- Mg4ZnO5 (C2/m): DFT (PBEsol) volume of the conventional unit cell 190.6 Å³, number of formula units Z 2
- CoPtF6 (P-31c): MACE-MPA-0 (machine-learned potential) volume of the conventional unit cell (Z = 2) 207.0 Å³
- SrMgZnN2 (P-3m1): r2SCAN meta-GGA volume of the conventional unit cell (Z = 4) 276.4 Å³, volume per atom 13.82 Å³
- Ag2PdF4 (P2_1/c): r2SCAN meta-GGA volume of the conventional unit cell (14 atoms) 200.3 Å³
- GdLaO3 (P3m1): SevenNet-l3i5 (machine-learned potential) volume of the conventional unit cell (5 atoms) 77.84 Å³
- melilite-type Ca2ZnSi2O7: r2SCAN meta-GGA volume of the conventional unit cell (24 atoms) 304.3 Å³
- Ba2LaFeO6 (Fm-3m): r2SCAN meta-GGA (remark: not the ground state) volume of the conventional unit cell 590.8 Å³, number of formula units Z 4, volume per atom 14.77 Å³
- Mn8Si (I4/mmm): r2SCAN meta-GGA volume of the conventional unit cell (18 atoms) 240.3 Å³
- Li4Sr (P6_3/mmc): PET-OMat-S (machine-learned potential) volume of the conventional unit cell 819.1 Å³, number of formula units Z 6
- rock-salt BaSe (Fm-3m): r²SCAN+rVV10 volume of the conventional unit cell (Z = 4) 288.6 Å³
- LuIrO4 (Pnnm): r2SCAN meta-GGA volume of the conventional unit cell 311.5 Å³, number of formula units Z 4
- rock-salt InP: MACE-MPA-0 (machine-learned potential) volume of the conventional unit cell 168.8 Å³, number of atoms in the cell 8
- SrPbTi2S6 (P4/mmm): DFT (PBEsol) volume of the conventional unit cell 208.7 Å³, number of atoms in the cell 10, volume per atom 20.87 Å³
- Zr3TiCo4Ge4 (Cm): HSE06 hybrid DFT volume of the conventional unit cell 361.2 Å³, number of formula units Z 2, volume per atom 15.05 Å³
- NaYAs2O7 (C2): WC volume of the conventional unit cell 319.6 Å³, number of formula units Z 2
- In2Ga3BN6 (Pmm2): r²SCAN+SOC volume of the conventional unit cell 139.0 Å³, number of atoms in the cell 12
- AgVO3 (R3c): r²SCAN+rVV10 volume of the conventional unit cell (hexagonal axes) 329.7 Å³, number of atoms in the cell 30
- marcasite-type RuP2 (Pnnm): vdW-DF2 volume of the conventional unit cell 96.72 Å³, number of atoms in the cell 6
- TaMoCoPt (P-1): DFT (PBEsol) volume of the conventional unit cell 57.08 Å³, number of formula units Z 1, volume per atom 14.27 Å³
- ZnGeP2 (Pmn2_1): AM05 volume of the conventional unit cell 160.3 Å³, number of atoms in the cell 8
- In6GaSbAs6 (R3m): r2SCAN meta-GGA volume of the conventional unit cell (hexagonal axes, 42 atoms) 1199 Å³, volume per atom 28.55 Å³
- TaNbAs2 (Pc): HSE06 hybrid DFT volume of the conventional unit cell 137.7 Å³, number of formula units Z 2
- SiTe (Cmc2_1): r²SCAN+rVV10 volume of the conventional unit cell 229.4 Å³, number of formula units Z 4, volume per atom 28.67 Å³
- VMo3S6Se2 (Pm): GFN1-xTB (tight binding) (remark: doubtful: it relaxed to a cell whose proportions differ from the given one's by over 8%) volume of the conventional unit cell (Z = 1) 208.9 Å³, volume per atom 17.41 Å³
- Sc2GaAl2P5 (Imm2): SevenNet-0 (machine-learned potential) volume of the conventional unit cell (20 atoms) 458.4 Å³, volume per atom 22.92 Å³
- Ba2CuInO3Te (P4/nmm): HSE06 hybrid DFT volume of the conventional unit cell 313.1 Å³, number of atoms in the cell 16, volume per atom 19.57 Å³
- Be2ZnCd3Se6 (P1): DFT (PBEsol) volume of the conventional unit cell 274.6 Å³, number of atoms in the cell 12, volume per atom 22.88 Å³
- LiYb2InGe2 (Pnma): r2SCAN meta-GGA volume of the conventional unit cell (24 atoms) 517.4 Å³
- InAlSe3 (R3c): DFT (PBEsol) volume of the conventional unit cell (hexagonal axes) 680.2 Å³, number of atoms in the cell 30
- MgTaSbO6 (P4_2nm): r²SCAN+rVV10 volume of the conventional unit cell 203.0 Å³, number of atoms in the cell 18
- Rb16Fe15TiF48 (I4/mmm): r²SCAN+U volume of the conventional unit cell 2341 Å³, number of atoms in the cell 160, volume per atom 14.63 Å³
- Ba6N2PSb (P4/mmm): PET-OMat-S (machine-learned potential) volume of the conventional unit cell (Z = 1) 333.5 Å³